Computed values

AlNb in P21/m, no. 11
functional: PBEsol+DMFT
largest persistent d-electron local moment in the paramagnet: 0.092 μB
maximum short-time (τ = 0) d-shell moment: 1.731 μB
QP mass enhancement: 1.101

Al2CoCu3Ti2 in Pm, no. 6, neutral missing titanium atom (v_{Ti}) (next to 4 Al, 6 Cu and 4 Ti), 32-atom cell
functional: PBEsol+DMFT
largest persistent d-electron local moment in the paramagnet: 0.319 μB
maximum short-time (τ = 0) d-shell moment: 1.695 μB

BCo2 in I4/mcm, no. 140, +1% uniaxial strain along [110]
functional: PBEsol+DMFT
largest persistent d-electron local moment in the paramagnet: 0.436 μB
maximum short-time (τ = 0) d-shell moment: 1.487 μB
QP mass enhancement: 1.741

AlCoMnPt in F-43m, no. 216
functional: PBEsol+DMFT
largest persistent d-electron local moment in the paramagnet: 3.644 μB
maximum short-time (τ = 0) d-shell moment: 3.785 μB

CoNiZr2 in P21/m, no. 11, at 8 GPa
functional: PBEsol+DMFT
largest persistent d-electron local moment in the paramagnet: 0.052 μB
maximum short-time (τ = 0) d-shell moment: 1.413 μB
QP mass enhancement: 1.091

Al3CoNi2Ru2 in R3m, no. 160
functional: PBEsol+DMFT
largest persistent d-electron local moment in the paramagnet: 1.746 μB
maximum short-time (τ = 0) d-shell moment: 1.954 μB

C4CrNb2Zr in R3m, no. 160
functional: PBEsol+DMFT
largest persistent d-electron local moment in the paramagnet: 1.251 μB
maximum short-time (τ = 0) d-shell moment: 2.214 μB
QP mass enhancement: 2.260

FeTi2Si2 in C2/m, (010) surface, 5.6 Å film
functional: PBEsol+DMFT
largest persistent d-electron local moment in the paramagnet: 1.779 μB
maximum short-time (τ = 0) d-shell moment: 2.240 μB

CoF6Ga in R-3, no. 148
functional: PBEsol+DMFT
largest persistent d-electron local moment in the paramagnet: 3.819 μB
maximum short-time (τ = 0) d-shell moment: 3.840 μB

GaNiTa in P-62m, no. 189
functional: PBEsol+DMFT
largest persistent d-electron local moment in the paramagnet: 0.057 μB
maximum short-time (τ = 0) d-shell moment: 1.052 μB
QP mass enhancement: 1.119

V2Fe3Pt3 in Pmmm
functional: PBEsol+DMFT
largest persistent d-electron local moment in the paramagnet: 1.719 μB
maximum short-time (τ = 0) d-shell moment: 2.361 μB
QP mass enhancement: 2.556

As3Fe5Sb in Imm2, no. 44
functional: PBEsol+DMFT
largest persistent d-electron local moment in the paramagnet: 1.415 μB
maximum short-time (τ = 0) d-shell moment: 2.133 μB
QP mass enhancement: 2.462

Ca4Cu2O3S3 in C2, no. 5
functional: PBEsol+DMFT
remark: doubtful: the run may have ended in a false, metastable or unconverged electronic or spin state
largest persistent d-electron local moment in the paramagnet: 0.006 μB
maximum short-time (τ = 0) d-shell moment: 0.362 μB
QP mass enhancement: 1.000

RhIn6 in P4/mmm, on the lattice of NiIn6
functional: PBEsol+DMFT
largest persistent d-electron local moment in the paramagnet: 0.059 μB
maximum short-time (τ = 0) d-shell moment: 1.111 μB
QP mass enhancement: 1.028

Ni3Fe in I4/mmm
functional: PBEsol+DMFT
largest persistent d-electron local moment in the paramagnet: 2.461 μB
maximum short-time (τ = 0) d-shell moment: 2.708 μB

half-Heusler FeTeTi
functional: PBEsol+DMFT
largest persistent d-electron local moment in the paramagnet: 0.052 μB
maximum short-time (τ = 0) d-shell moment: 1.639 μB

Fe2Si in P-3m1, no. 164, +1% biaxial strain in the (0001) plane, other dimensions held
functional: PBEsol+DMFT
largest persistent d-electron local moment in the paramagnet: 2.321 μB
maximum short-time (τ = 0) d-shell moment: 2.587 μB

FePt3 in Cmcm, no. 63
functional: PBEsol+DMFT
remark: not the ground state
largest persistent d-electron local moment in the paramagnet: 2.827 μB
maximum short-time (τ = 0) d-shell moment: 2.985 μB

MoNb2S8Zr in P3m1, no. 156
functional: PBEsol+DMFT
largest persistent d-electron local moment in the paramagnet: 0.271 μB
maximum short-time (τ = 0) d-shell moment: 1.757 μB
QP mass enhancement: 1.178

FeIr4 in R-3m, no. 166
functional: PBEsol+DMFT
largest persistent d-electron local moment in the paramagnet: 2.094 μB
maximum short-time (τ = 0) d-shell moment: 2.569 μB

CaFeOS in P21, no. 4, +2.4% biaxial strain in the (100) plane, other dimensions held
functional: PBEsol+DMFT
largest persistent d-electron local moment in the paramagnet: 3.805 μB
maximum short-time (τ = 0) d-shell moment: 3.833 μB

Cu2O7V2 in Fdd2, no. 43
functional: PBEsol+DMFT
remark: not the ground state
largest persistent d-electron local moment in the paramagnet: 0.888 μB
maximum short-time (τ = 0) d-shell moment: 0.967 μB

Ag8In5Ni in Amm2, no. 38
functional: PBEsol+DMFT
largest persistent d-electron local moment in the paramagnet: 0.181 μB
maximum short-time (τ = 0) d-shell moment: 0.987 μB

Co4IrZr in F-43m, no. 216, +1.5% uniaxial strain along [001], other dimensions held
functional: PBEsol+DMFT
largest persistent d-electron local moment in the paramagnet: 0.680 μB
maximum short-time (τ = 0) d-shell moment: 1.568 μB
QP mass enhancement: 1.935